Zr2IrPt [Pmc21] | DFT (r2SCAN) | real part of the dielectric function at 633 nm 9.6 | absorptive part ε_2 of the complex permittivity for 633 nm light 18
CsRb2KI4 [P2/m] | r²SCAN+SOC | spin-orbit-induced spin splitting in the valence band 0.00 meV | valence-band spin-splitting strength α_v 0.00 eV Å | conduction-band spin splitting 0.00 meV | spin-splitting coefficient α for conduction electrons 0.00 eV Å